According to revTPSS, cobalt(II) fluoride (P42/mnm) (remark: from a calculation that gave no moduli) has an elastic modulus C11 of 95.8 GPa, an elastic modulus C12 of 115 GPa, an elastic modulus C13 of 91.7 GPa, an elastic modulus C33 of 198 GPa, an elastic modulus C44 of 35.5 GPa and an elastic modulus C66 of 83.8 GPa.

At the GGA-PBEsol level, Cu2Mg2Cd (I4/mmm) (remark: doubtful: the cell is unstable against strain in DFT) shows an elastic modulus C11 of 30.85 GPa, an elastic modulus C12 of 81.96 GPa, an elastic modulus C13 of 50.54 GPa, an elastic modulus C33 of 105.4 GPa and an elastic modulus C44 of -23.85 GPa.

According to r2SCANh, Mg7Si4O16H2 (C2) (remark: in the model cell's axes, which needn't be the real crystal's) has an elastic modulus C11 of 273 GPa, an elastic modulus C12 of 68.9 GPa, an elastic modulus C13 of 91.3 GPa, an elastic modulus C33 of 298 GPa, an elastic modulus C44 of 95.2 GPa and an elastic modulus C66 of 90.1 GPa.

At the GGA-PBEsol level, ZrAg2TeO6 (R3) (remark: doubtful: the cell is unstable against strain in DFT) shows an elastic modulus C11 of 185.7 GPa, an elastic modulus C12 of 129.7 GPa, an elastic modulus C13 of 67.40 GPa, an elastic modulus C33 of 80.36 GPa and an elastic modulus C44 of -5.16 GPa.